Simulation summary

## Ba4ZrV3O12 (C2)
r²SCAN+U results
volume: 14 Å^3/atom

## Li2GaO2F (P-3m1)
PET-OMAD-S (machine-learned potential) results
volume: 9 Å^3/atom